[r2SCAN+rVV10] Bi6AtO12 (R-3, no. 148): astatine site moment = 0.07 μ_B